Simulation summary

With r²SCAN, we obtain for NaBa2O [Cmme] a volume of the conventional unit cell of 726.6 Å³ and a number of formula units Z of 4.
With Stillinger-Weber (force field), we obtain for ordered ZnSe0.4Te0.6 [R3m] a volume of the unit cell (hexagonal axes, 30 atoms) of 784.0 Å³ and a volume per atom of 26.13 Å³.
With PBE, we obtain for ordered GeS0.5Te0.5 [R-3m] a unit cell volume (hexagonal axes, 12 atoms) of 287.6 Å³.
Calculations on Ag2NiF6 [P42/mnm] with r²SCAN+U yield a conventional cell volume (18 atoms) of 239.4 Å³.
Calculations on nisbite (nickel diantimonide) with PBEsol yield a unit cell volume of 123.8 Å³ and a number of formula units Z of 2.
Calculations on Mg2In3Sb4Cl [I-4m2] with HSE06 yield a unit-cell volume of 652.4 Å³ and a number of formula units Z of 2.
Calculations on Pd4Cu5 [Immm] with r²SCAN yield a unit cell volume (18 atoms) of 235.7 Å³ and a volume per atom of 13.10 Å³.
Calculations on MnRhIr [I4mm] with r²SCAN yield a unit cell volume of 245.5 Å³ and a number of atoms in the cell of 18.
Calculations on Mn3Fe2CoNi3 [P4mm] with r²SCAN yield a volume of the conventional unit cell of 218.0 Å³ and a number of formula units Z of 2.
Calculations on Cs2Na2HgAs2 [R-3m] with LAK yield a volume of the conventional unit cell (hexagonal axes, Z = 3) of 827.1 Å³.
Calculations on LiGdS2 [R-3m] with HSE06 yield a unit cell volume (hexagonal axes) of 249.6 Å³ and a number of formula units Z of 3.
With MACE-MPA-0 (machine-learned potential), we obtain for chalcopyrite AgAlSe2 [I-42d] a unit cell volume (16 atoms) of 406.3 Å³ and a volume per atom of 25.40 Å³.
With PBEsol, we obtain for Mg2GeO4 (magnesium orthogermanate) [C2/m] a volume of the conventional unit cell (14 atoms) of 139.1 Å³ and a volume per atom of 9.937 Å³.
With r²SCAN, we obtain for SrPb3S4 [R-3m] a cell volume V (hexagonal axes) of 647.5 Å³ and a number of formula units Z of 3.
With EAM (force field), we obtain for fcc palladium a unit cell volume of 58.88 Å³, a number of atoms in the cell of 4 and a volume per atom of 14.72 Å³.
With PBEsol, we obtain for YSc4N5 [C2/m] a unit-cell volume (20 atoms) of 236.5 Å³.
Calculations on LaCu2AsP [I4mm] with SevenNet-0 (machine-learned potential) (remark: doubtful: it relaxed to a cell whose proportions differ from the given one's by over 8%) yield a cell volume V (10 atoms) of 177.0 Å³.
Calculations on Ti7Ni6 [R-3m] with SevenNet-l3i5 (machine-learned potential) yield a volume of the unit cell (hexagonal axes) of 530.7 Å³, a number of formula units Z of 3 and a volume per atom of 13.61 Å³.
With revTPSS, we obtain for MgS [R3m] a volume of the conventional unit cell (hexagonal axes) of 412.5 Å³ and a number of atoms in the cell of 18.
With SOGGA, we obtain for wurtz-stannite Cu2HgSiS4 a unit cell volume (Z = 2) of 297.0 Å³ and a volume per atom of 18.56 Å³.
With MACE-MPA-0+D3(BJ) (machine-learned potential), we obtain for HfZrSn2O8 [Cmm2] a volume of the conventional unit cell of 303.0 Å³ and a number of formula units Z of 2.
Calculations on NaTiSb [P4/nmm] with r²SCAN yield a unit cell volume of 149.6 Å³ and a number of atoms in the cell of 6.
With r²SCAN, we obtain for YRuZn2 [Pnma] a cell volume (16 atoms) of 288.6 Å³.
With WC, we obtain for K3Au2I [P4/mmm] a volume of the unit cell of 194.1 Å³, a number of formula units Z of 1 and a volume per atom of 32.34 Å³.